Calculated properties

Formula & Space group & Method & Θ$_{CW}$ [K] \\
\hline
Ni$_{15}$Ti$_{4}$O$_{24}$ & P-3m1 & r²SCAN & -180 \\
Cs$_{2}$CoSiO$_{4}$ & Cmc2$_{1}$ & r2SCAN+U & -12 \\
K$_{2}$Co(H$_{2}$P$_{2}$O$_{7}$)$_{2}$·2H$_{2}$O & P-1 & r2SCAN+U & -0.39 \\
GdV(PO4)2 & C2 & r2SCAN+U & -3.0 \\